Simulation summary

PET-MAD-S 1.6 (machine-learned potential) gives vacancy-ordered double perovskite Rb₂PtI₆ a volume of the unit cell (Z = 4) of 1457 Å³ and a volume per atom of 40.47 Å³.
OFR2 gives CsRbPdGe₂ (P6̄m2) a unit-cell volume of 216.2 Å³ and a number of formula units Z of 1.